Computed values

SnTi3Zr2Ra6O18 (P-3m1, #164); HSE; magnetic moment: 0.00 μB per atom
Cu3Co2Mo3 (R32, #155), cell parameters taken from Mo3Ir2Cu3; HSE; magnetic moment: 0.34 μB per atom
Mn4Ca33GeO38 (R3, #146); r²SCAN+U (remark: the magnetic order is undecided); magnetic moment: 0.00 μB per atom
IrTi3Sc2 (R-3m, #166); GGA-PBEsol; magnetic moment: 0.40 μB per atom